When Cr2CsF6 [Pnma] is calculated with r2SCAN+U, the unit-cell volume (Z = 4) is 554.0 Å³ and the volume per atom is 15.39 Å³. When InS [P-6m2] is calculated with PBE+D3(BJ), the unit-cell volume (8 atoms) is 209.4 Å³. We ran PBEsol on RuPdSi [P-62m] and found that its unit-cell volume (Z = 3) is 123.9 Å³. We ran r2SCAN+rVV10 on Zr3HfO6Te2 [P4mm] and found that its unit-cell volume is 183.4 Å³ and its number of formula units Z is 1. When Sn4AuIr [P4/mmm] is calculated with r2SCAN, the unit-cell volume is 138.8 Å³ and the number of formula units Z is 1. We ran EAM (force field) on W2Ta [Fmmm] and found that its unit-cell volume (Z = 4) is 197.4 Å³. We ran r2SCAN on Cd2Hg2S3Te [P3m1] and found that its unit-cell volume (8 atoms) is 223.9 Å³. When ZnGeBr6 [R3] is calculated with PBE+D3(BJ), the unit-cell volume (hexagonal axes, 24 atoms) is 663.1 Å³. When Al2Ga2Ce [I4/mmm] is calculated with PBE, the unit-cell volume (Z = 2) is 199.5 Å³ and the volume per atom is 19.95 Å³. When TiMoP3O12 [R3c] is calculated with r2SCAN+U, the unit-cell volume (hexagonal axes, 102 atoms) is 1384 Å³. We ran r2SCAN on BiLi4Cs2Sb [Pmm2] and found that its unit-cell volume is 263.2 Å³, its number of formula units Z is 1 and its volume per atom is 32.90 Å³. When RuMnAgBr6 [P312] is calculated with r2SCAN+U+rVV10, the unit-cell volume (9 atoms) is 240.7 Å³ and the volume per atom is 26.74 Å³. When BiCaCsBr6 [P-31m] is calculated with r2SCAN, the unit-cell volume (18 atoms) is 728.4 Å³. We ran rSCAN on SnPt3PdTi4Si3 [R3m] and found that its unit-cell volume (hexagonal axes, Z = 3) is 630.0 Å³. When In3GaAl2N6 [C2] is calculated with r2SCAN+D3(BJ), the unit-cell volume is 307.7 Å³ and the number of formula units Z is 2. When YLuF6 [Fm-3m] is calculated with PET-MAD-S 1.6 (machine-learned potential), the unit-cell volume (Z = 4) is 635.2 Å³ and the volume per atom is 19.85 Å³.